[r2SCAN+U] Cr₃O₁₂SrTi₄ in Im3̄, no. 204: volume of the unit cell = 424.0 Å³, number of formula units Z = 2, volume per atom = 10.60 Å³
[SevenNet-0 (machine-learned potential)] N₄NbZr₃ in Pm3̄m, no. 221: volume of the unit cell (8 atoms) = 96.51 Å³
[DFT (PBE)] CrSb2 in Fdd2: volume of the unit cell = 553.1 Å³, number of formula units Z = 8
[EAM (force field)] B2 PdCu in Pm-3m: volume of the unit cell = 27.31 Å³, number of formula units Z = 1, volume per atom = 13.65 Å³
[r2SCAN+D4] PRa₂ in R3̄m, no. 166: volume of the unit cell (hexagonal axes, 9 atoms) = 491.8 Å³, volume per atom = 54.65 Å³
[DFT (PBE)] GeO₄Si in C2, no. 5: volume of the unit cell = 382.2 Å³, number of atoms in the cell = 24
[HSE06 hybrid DFT] Ba₃Lu₄O₉ in R32, no. 155: volume of the unit cell (hexagonal axes, Z = 3) = 780.3 Å³, volume per atom = 16.26 Å³
[r2SCAN meta-GGA] Ag₃Au₃In in Cm, no. 8: volume of the unit cell (Z = 2) = 251.4 Å³
[CHGNet 0.3.0 (machine-learned potential)] Ga2SbAs in Cmmm: volume of the unit cell = 447.3 Å³, number of formula units Z = 4, volume per atom = 27.96 Å³
[r2SCAN meta-GGA] Ca₂H₆Mg in P3̄m1, no. 164: volume of the unit cell (Z = 1) = 93.14 Å³, volume per atom = 10.35 Å³
[DFT (PBEsol)] In₂Mg₃Pb₃ in Immm, no. 71: volume of the unit cell = 405.8 Å³, number of atoms in the cell = 16, volume per atom = 25.36 Å³
[DFT (PBEsol)] InLi₂Rh in F4̄3m, no. 216: volume of the unit cell (16 atoms) = 241.2 Å³
[SevenNet-0 (machine-learned potential)] ScInN2 in P4/nmm: volume of the unit cell (8 atoms) = 97.78 Å³
[DFT (PBE)] O₃PbSe in Pnma, no. 62: volume of the unit cell (20 atoms) = 335.4 Å³
[HSE06 hybrid DFT] Cd₄Pb₆S₅Se₄Te in Pm, no. 6: volume of the unit cell = 518.6 Å³, number of atoms in the cell = 20
[r2SCAN+rVV10] BiInSe in Pnma, no. 62: volume of the unit cell (Z = 4) = 367.8 Å³, volume per atom = 30.65 Å³